We ran a dielectric-dependent hybrid + SOC on Ba0.5Pb0.5Hf0.25Ti0.75O3/KTaO3 on CaZrO3(001) and found that its VBO (first layer − the second layer) is 0.725 eV, its calculated bandgap of the first layer is 2.768 eV and its calculated bandgap of the second layer is 3.732 eV.